Simulation summary

crystal  space group  theory  result
ordered Sc₀.₅In₀.₅N  C2/m  LDA  unit cell volume (24 atoms) 278.4 Å³
trititanium aluminide  Pmmn  PBEsol  unit cell volume (8 atoms) 129.4 Å³
chalcopyrite lithium indium selenide  -  revPBE  unit cell volume (Z = 4) 445.5 Å³
HgPdZr₄  P4/mmm  r2SCAN  unit cell volume 127.3 Å³; number of formula units Z 1
ZnPbS₂  P6̄m2  rev-vdW-DF2  unit cell volume 226.3 Å³; number of formula units Z 2
silicon diselenide  P3₁21  RPBE  unit cell volume 255.5 Å³; number of formula units Z 3
SnPb₅S₆  C2/m  r2SCAN  unit cell volume (Z = 2) 631.9 Å³
zinc blende Si₀.₅Sn₀.₅  -  GFN1-xTB (tight binding)  unit cell volume 219.8 Å³; number of atoms in the cell 8
ZrTiO4  P21/m  PBEsol  unit cell volume 128.3 Å³; number of atoms in the cell 12; volume per atom 10.70 Å³
SbInSe₃  R3c  HSE06  unit cell volume (hexagonal axes, Z = 6) 869.5 Å³
CaYNH2  P-6m2  rev-vdW-DF2  unit cell volume (5 atoms) 105.8 Å³
SnCu₃Fr₂F₁₂  R3̄m  r2SCAN  unit cell volume (hexagonal axes) 905.0 Å³; number of formula units Z 3
ZnSiSbAs  I212121  PBEsol  unit cell volume 385.3 Å³; number of atoms in the cell 16
Cd2ZnTeO6  R3  r2SCAN  unit cell volume (hexagonal axes, 30 atoms) 369.9 Å³
Cu₂Rh  P3̄m1  SevenNet-l3i5 (machine-learned potential)  unit cell volume 38.63 Å³; number of atoms in the cell 3; volume per atom 12.88 Å³
Pb₂Nb₂O₁₅Se₄  C2/c  vdW-DF-cx  unit cell volume (92 atoms) 1430 Å³
B19 MoIr  Pmma  r2SCAN  unit cell volume (4 atoms) 58.90 Å³
InHg₂AgS₄  I4̄2m  r2SCAN  unit cell volume 404.8 Å³; number of atoms in the cell 16
K6LaSb3  Cmc21  r²SCAN+rVV10  unit cell volume 1650 Å³; number of formula units Z 4
Mg5Sb  Cmmm  MACE-MPA-0 (machine-learned potential)  unit cell volume 279.1 Å³; number of atoms in the cell 12
La₂TlO₂  I4/mmm  PBEsol  unit cell volume 228.7 Å³; number of formula units Z 2
beta-SrBr2  Fm-3m  PBEsol  unit cell volume 390.7 Å³; number of formula units Z 4
Co₅Fe₂  C2/m  PBE  unit cell volume (Z = 2) 156.6 Å³; volume per atom 11.19 Å³
Pt3Cu2Ga  P2/m  HSE06  unit cell volume (6 atoms) 83.04 Å³